triclinic CaMgP2O7 in P-1 by r2SCAN shifted to the HSE06 gap => long-wavelength refractive index 1.63, clamped-ion dielectric permittivity ε(∞) 2.65, real part of the complex refractive index at 589 nm 1.64, zero-frequency electronic birefringence Δn(0) 0.021, birefringence value (Δn) at λ = 589 nm 0.022, constringence 82
triclinic Y12Ge5S28 in P1 by r2SCAN shifted to the HSE06 gap => long-wavelength refractive index 2.58, clamped-ion dielectric permittivity ε(∞) 6.68, real part of the complex refractive index at 589 nm 2.81, zero-frequency electronic birefringence Δn(0) 0.030, birefringence value (Δn) at λ = 589 nm 0.047, optical absorption edge at 1 μm⁻¹ (direct transitions only) 2.13 eV
monoclinic AgGa2Te3I in Cm by r2SCAN+rVV10 shifted to the HSE06 gap => long-wavelength refractive index 2.76, clamped-ion dielectric permittivity ε(∞) 7.61, real part of the complex refractive index at 589 nm 3.12, zero-frequency electronic birefringence Δn(0) 0.033, birefringence value (Δn) at λ = 589 nm 0.331, optical absorption edge at 1 μm⁻¹ (direct transitions only) 1.72 eV
orthorhombic Eu3GdV4O16 in C222 by r2SCAN shifted to the HSE06 gap => long-wavelength refractive index 1.95, clamped-ion dielectric permittivity ε(∞) 3.81, real part of the complex refractive index at 589 nm 1.99, zero-frequency electronic birefringence Δn(0) 0.168, birefringence value (Δn) at λ = 589 nm 0.190, constringence 31
trigonal NaMgPuCl6 in P-31c by r2SCAN+rVV10 shifted to the HSE06 gap => long-wavelength refractive index 1.67, clamped-ion dielectric permittivity ε(∞) 2.78, real part of the complex refractive index at 589 nm 1.68, zero-frequency electronic birefringence Δn(0) 0.037, birefringence value (Δn) at λ = 589 nm 0.040, constringence 54
orthorhombic BaLa2S4 in Pnma by r2SCAN+rVV10 shifted to the HSE06 gap => long-wavelength refractive index 2.37, clamped-ion dielectric permittivity ε(∞) 5.63, real part of the complex refractive index at 589 nm 2.51, zero-frequency electronic birefringence Δn(0) 0.015, birefringence value (Δn) at λ = 589 nm 0.013, optical absorption edge at 1 μm⁻¹ (direct transitions only) 3.26 eV
trigonal TbDyAg2O4 in P-3m1 by r2SCAN shifted to the HSE06 gap => long-wavelength refractive index 2.07, clamped-ion dielectric permittivity ε(∞) 4.27, real part of the complex refractive index at 589 nm 2.14, zero-frequency electronic birefringence Δn(0) 0.072, birefringence value (Δn) at λ = 589 nm 0.092, constringence 21
monoclinic C5H3AgBrNO3S in C2/c by r2SCAN+rVV10 shifted to the HSE06 gap => long-wavelength refractive index 1.85, clamped-ion dielectric permittivity ε(∞) 3.42, real part of the complex refractive index at 589 nm 1.89, zero-frequency electronic birefringence Δn(0) 0.059, birefringence value (Δn) at λ = 589 nm 0.068, constringence 28
monoclinic CuAs3O8 in C2/m by r2SCAN shifted to the HSE06 gap => long-wavelength refractive index 2.27, clamped-ion dielectric permittivity ε(∞) 5.15, real part of the complex refractive index at 589 nm 1.93, zero-frequency electronic birefringence Δn(0) 0.397, birefringence value (Δn) at λ = 589 nm 1.286, optical absorption edge at 1 μm⁻¹ (direct transitions only) 1.12 eV
monoclinic NaGdP4O12 in P2_1/c by r2SCAN shifted to the HSE06 gap => long-wavelength refractive index 1.57, clamped-ion dielectric permittivity ε(∞) 2.46, real part of the complex refractive index at 589 nm 1.58, zero-frequency electronic birefringence Δn(0) 0.029, birefringence value (Δn) at λ = 589 nm 0.030, constringence 95
monoclinic KPu(AsO4)2 in C2/m by r2SCAN shifted to the HSE06 gap => long-wavelength refractive index 1.84, clamped-ion dielectric permittivity ε(∞) 3.39, real part of the complex refractive index at 589 nm 1.98, zero-frequency electronic birefringence Δn(0) 0.052, birefringence value (Δn) at λ = 589 nm 0.039, optical absorption edge at 1 μm⁻¹ (direct transitions only) 2.40 eV
rhombohedral Na6Pb3P4S16 in R3m by r2SCAN shifted to the HSE06 gap => long-wavelength refractive index 2.30, clamped-ion dielectric permittivity ε(∞) 5.28, real part of the complex refractive index at 589 nm 2.42, zero-frequency electronic birefringence Δn(0) 0.056, birefringence value (Δn) at λ = 589 nm 0.071, constringence 14
rhombohedral BiAuSe2 in R-3m by r2SCAN shifted to the HSE06 gap + spin-orbit coupling => long-wavelength refractive index 3.38, clamped-ion dielectric permittivity ε(∞) 11.4, real part of the complex refractive index at 589 nm 4.15, zero-frequency electronic birefringence Δn(0) 0.198, birefringence value (Δn) at λ = 589 nm 0.273, optical absorption edge at 1 μm⁻¹ (direct transitions only) 1.33 eV
cubic perovskite KMnF3 in Pm-3m by r2SCAN+U shifted to the HSE06 gap => long-wavelength refractive index 1.47, clamped-ion dielectric permittivity ε(∞) 2.16, real part of the complex refractive index at 589 nm 1.48, constringence 74, optical absorption edge at 1 μm⁻¹ (direct transitions only) 6.21 eV, theoretical excess of the optical onset over the energy gap 1.10 eV [experimental value: refractive index 1.4458 (cubic, at 629 nm, 298 K), electronic permittivity 2.1 (cubic perovskite)]
triclinic C12H15N3O in P-1 by r2SCAN+rVV10 shifted to the HSE06 gap => long-wavelength refractive index 1.73, clamped-ion dielectric permittivity ε(∞) 2.98, real part of the complex refractive index at 589 nm 1.76, zero-frequency electronic birefringence Δn(0) 0.094, birefringence value (Δn) at λ = 589 nm 0.098, constringence 28
monoclinic CH6N2OS in P2_1/c by r2SCAN+rVV10 shifted to the HSE06 gap => long-wavelength refractive index 1.74, clamped-ion dielectric permittivity ε(∞) 3.04, real part of the complex refractive index at 589 nm 1.78, zero-frequency electronic birefringence Δn(0) 0.145, birefringence value (Δn) at λ = 589 nm 0.162, constringence 30
hilgardite-type Eu2B5O9Cl by r2SCAN shifted to the HSE06 gap => long-wavelength refractive index 1.67, clamped-ion dielectric permittivity ε(∞) 2.78, real part of the complex refractive index at 589 nm 1.69, zero-frequency electronic birefringence Δn(0) 0.007, birefringence value (Δn) at λ = 589 nm 0.012, constringence 37
monoclinic MnSb2S4 in C2/m by r2SCAN+rVV10 shifted to the HSE06 gap => long-wavelength refractive index 2.86, clamped-ion dielectric permittivity ε(∞) 8.17, real part of the complex refractive index at 589 nm 3.23, zero-frequency electronic birefringence Δn(0) 0.347, birefringence value (Δn) at λ = 589 nm 0.457, optical absorption edge at 1 μm⁻¹ (direct transitions only) 2.33 eV
MgCoMn3O8 in C2/m by r2SCAN+U shifted to the HSE06 gap => long-wavelength refractive index 2.12, clamped-ion dielectric permittivity ε(∞) 4.49, real part of the complex refractive index at 589 nm 2.18, zero-frequency electronic birefringence Δn(0) 0.182, birefringence value (Δn) at λ = 589 nm 0.216, constringence 24
cubic Cs2PbMgBr6 in Fm-3m by r2SCAN+rVV10 shifted to the HSE06 gap => long-wavelength refractive index 1.91, clamped-ion dielectric permittivity ε(∞) 3.64, real part of the complex refractive index at 589 nm 1.97, constringence 20, optical absorption edge at 1 μm⁻¹ (direct transitions only) 4.22 eV, theoretical excess of the optical onset over the energy gap 0.39 eV
trigonal NaBaNpBr6 in P-31c by r2SCAN+rVV10 shifted to the HSE06 gap => long-wavelength refractive index 1.72, clamped-ion dielectric permittivity ε(∞) 2.97, real part of the complex refractive index at 589 nm 1.75, zero-frequency electronic birefringence Δn(0) 0.025, birefringence value (Δn) at λ = 589 nm 0.030, constringence 37
monoclinic Ba2Ti6O11N2 in Cm by r2SCAN shifted to the HSE06 gap => long-wavelength refractive index 2.33, clamped-ion dielectric permittivity ε(∞) 5.43, real part of the complex refractive index at 589 nm 2.46, zero-frequency electronic birefringence Δn(0) 0.178, birefringence value (Δn) at λ = 589 nm 0.272, constringence 12
triclinic C14H12N4O3 in P-1 by r2SCAN+rVV10 shifted to the HSE06 gap => long-wavelength refractive index 1.81, clamped-ion dielectric permittivity ε(∞) 3.27, real part of the complex refractive index at 589 nm 1.86, zero-frequency electronic birefringence Δn(0) 0.441, birefringence value (Δn) at λ = 589 nm 0.512, constringence 19
monoclinic C8H10CdK2N2 in C2/c by r2SCAN+rVV10 shifted to the HSE06 gap => long-wavelength refractive index 1.62, clamped-ion dielectric permittivity ε(∞) 2.63, real part of the complex refractive index at 589 nm 1.65, zero-frequency electronic birefringence Δn(0) 0.056, birefringence value (Δn) at λ = 589 nm 0.061, constringence 36
monoclinic As2SeS2 in P2_1/c by r2SCAN+rVV10 shifted to the HSE06 gap => long-wavelength refractive index 2.92, clamped-ion dielectric permittivity ε(∞) 8.55, real part of the complex refractive index at 589 nm 3.29, zero-frequency electronic birefringence Δn(0) 0.406, birefringence value (Δn) at λ = 589 nm 0.548, optical absorption edge at 1 μm⁻¹ (direct transitions only) 2.41 eV [experimental value: As2SeS2 (amorphous): refractive index 2.55 (at 1550 nm)]
triclinic C13H13FN2O3 in P-1 by r2SCAN+rVV10 shifted to the HSE06 gap => long-wavelength refractive index 1.79, clamped-ion dielectric permittivity ε(∞) 3.20, real part of the complex refractive index at 589 nm 1.89, zero-frequency electronic birefringence Δn(0) 0.579, birefringence value (Δn) at λ = 589 nm 0.754, optical absorption edge at 1 μm⁻¹ (direct transitions only) 3.34 eV
orthorhombic LiV(HPO4)2 in P2_12_12 by r2SCAN+U shifted to the HSE06 gap => long-wavelength refractive index 1.67, clamped-ion dielectric permittivity ε(∞) 2.78, real part of the complex refractive index at 589 nm 1.69, zero-frequency electronic birefringence Δn(0) 0.102, birefringence value (Δn) at λ = 589 nm 0.113, constringence 41
Al2S2IBr in Cm by r2SCAN+rVV10 shifted to the HSE06 gap => long-wavelength refractive index 2.01, clamped-ion dielectric permittivity ε(∞) 4.04, real part of the complex refractive index at 589 nm 2.07, zero-frequency electronic birefringence Δn(0) 0.139, birefringence value (Δn) at λ = 589 nm 0.152, constringence 25
monoclinic AgCmS2 in P2_1/c by r2SCAN shifted to the HSE06 gap => long-wavelength refractive index 2.81, clamped-ion dielectric permittivity ε(∞) 7.89, real part of the complex refractive index at 589 nm 3.11, zero-frequency electronic birefringence Δn(0) 0.087, birefringence value (Δn) at λ = 589 nm 0.131, optical absorption edge at 1 μm⁻¹ (direct transitions only) 2.60 eV
NiTeSe2 in P21 by r2SCAN+rVV10 shifted to the HSE06 gap => long-wavelength refractive index 3.84, clamped-ion dielectric permittivity ε(∞) 14.7, real part of the complex refractive index at 589 nm 5.36, zero-frequency electronic birefringence Δn(0) 0.889, birefringence value (Δn) at λ = 589 nm 1.713, optical absorption edge at 1 μm⁻¹ (direct transitions only) 1.74 eV
triclinic ZnNiP2O7 in P-1 by r2SCAN+U shifted to the HSE06 gap => long-wavelength refractive index 1.72, clamped-ion dielectric permittivity ε(∞) 2.97, real part of the complex refractive index at 589 nm 1.74, zero-frequency electronic birefringence Δn(0) 0.029, birefringence value (Δn) at λ = 589 nm 0.030, constringence 66
C16H8Ag2F6N2O4 in C2/c by r2SCAN+rVV10 shifted to the HSE06 gap => long-wavelength refractive index 1.85, clamped-ion dielectric permittivity ε(∞) 3.43, real part of the complex refractive index at 589 nm 1.99, zero-frequency electronic birefringence Δn(0) 0.298, birefringence value (Δn) at λ = 589 nm 0.457, optical absorption edge at 1 μm⁻¹ (direct transitions only) 2.40 eV